With PBEsol+U, we obtain for cubic ThDy in Pm-3m (remark: not the ground state; doubtful: the cell isn't fully relaxed) a total magnetic moment of 4.32 μB/formula unit. Calculations on rhombohedral Eu6Ir2N6O in R-3 with PBE+U (remark: another spin order may be lower) yield a total magnetic moment of 40.00 μB/formula unit.